First-principles data

| crystal | space group | functional | remark | net moment per formula unit [μB] |
|---|---|---|---|---|
| AsS2 | P21 | r²SCAN+rVV10 | - | 0.00 |
| Co4Ge5 | P-4c2 | r2SCAN meta-GGA | - | 0.01 |
| TiY3O6 | P-62m | SCAN | another spin order may be lower | 0.85 |
| OsRu3Ti3Sb2 | R3m | r2SCAN meta-GGA | - | 0.00 |